LaAu3Ge2 (C2/m) / DFT (r2SCAN) / average Bader charge of La: 1.68 e / average Bader charge of Au: -0.64 e / average Bader charge of Ge: 0.12 e
GaPoBr (P2_1/c), Si-for-Ga substitution / hybrid DFT (HSE06) / (+/0) defect level above the top of the valence band: 1.62 eV / (+/0) defect level below the bottom of the conduction band: 0.57 eV / (0/-) defect level above the top of the valence band: 1.81 eV / (0/-) defect level below the bottom of the conduction band: 0.38 eV